DFT results

MgLuLiAs₂ (space group P3m1); r²SCAN; magnetic moment 0.00 μB per formula unit
CuLiS (space group Cmcm); r²SCAN+D4; magnetic moment 0.00 μB per formula unit
Ge₃As₂Te₆ (space group Cm); rev-vdW-DF2; magnetic moment 0.00 μB per formula unit
InCu₂Rh₃ (space group P4/mmm); rev-vdW-DF2 (remark: another spin order may be lower); magnetic moment 1.23 μB per formula unit
MnLaC₂ (space group P4₁); BLYP (remark: another spin order may be lower); magnetic moment 2.11 μB per formula unit
Sn₂Sr₆Ge (space group P6̄2m); r²SCAN; magnetic moment 0.00 μB per formula unit
WS₄ (space group C2); r²SCAN+rVV10; magnetic moment 0.00 μB per formula unit
NiSnSbO6 (space group C2/c); r²SCAN+U; magnetic moment 0.00 μB per formula unit
Ir₃OsLu₂B₄ (space group C2); r²SCAN; magnetic moment 0.00 μB per formula unit
UB₄O₈ (space group C2/c); HSE06 (remark: the magnetic order is undecided); magnetic moment 0.00 μB per formula unit
VCuCa₂F₁₀ (space group P1̄); PBE+U; magnetic moment 0.00 μB per formula unit
TiPtAl2 (space group Fm-3m); HISS (remark: another spin order may be lower); magnetic moment 2.35 μB per formula unit